crystal, symmetry, theory, result
TaCuO3, R-3c, MACE-MPA-0 (machine-learned potential), cell volume V (hexagonal axes) 341.5 Å³; number of formula units Z 6
AuBaI, Pnma, r2SCAN+rVV10, cell volume V (12 atoms) 420.0 Å³; volume per atom 35.00 Å³